First-principles data

1. tetragonal SrCu2Al2 (#139): r2SCAN meta-GGA unit cell volume (Z = 2) 191.2 Å³
2. rhombohedral Fe2W2O9 (#167): r2SCAN meta-GGA unit cell volume (hexagonal axes, 78 atoms) 844.7 Å³
3. Cd2Hf3O8 (C2/m): r2SCAN meta-GGA unit cell volume 360.5 Å³, number of atoms in the cell 26
4. rhombohedral Co3Al3Cr2O12 (#146): r2SCAN meta-GGA unit cell volume (hexagonal axes) 526.2 Å³, number of formula units Z 3
5. spinel MgRh2O4 (#227): r²SCANh unit cell volume (56 atoms) 617.7 Å³
6. InGaAs2 (P3m1): DFT (PBEsol) unit cell volume (8 atoms) 203.3 Å³
7. monoclinic Cu2P2O7 (#12): r2SCAN meta-GGA unit cell volume 327.8 Å³, number of atoms in the cell 22, volume per atom 14.90 Å³
8. monoclinic Al3AsSe3 (#8): r2SCAN meta-GGA unit cell volume (14 atoms) 343.7 Å³
9. hexagonal CdZnSe2 (#186): DFT (PBEsol) unit cell volume 201.9 Å³, number of atoms in the cell 8
10. LaBiMnO6 (P-31c): r2SCAN meta-GGA unit cell volume (18 atoms) 249.3 Å³, volume per atom 13.85 Å³
11. orthorhombic ZrTa3Ga2 (#42): SOGGA unit cell volume 409.8 Å³, number of formula units Z 4
12. cubic ZrAgSn (#216): DFT (PBEsol) unit cell volume 266.3 Å³, number of formula units Z 4
13. monoclinic NbSnSe4 (#12): r²SCAN+D3(BJ) unit cell volume (Z = 2) 296.6 Å³, volume per atom 24.72 Å³
14. WRh3 (P63/mmc): r2SCAN meta-GGA unit cell volume (8 atoms) 112.3 Å³
15. CuAu-ordered GaAlN2: PBE+D3(BJ) unit cell volume (4 atoms) 43.89 Å³
16. Li9Sn2Si (P-3m1): r2SCAN meta-GGA unit cell volume 403.7 Å³, number of formula units Z 2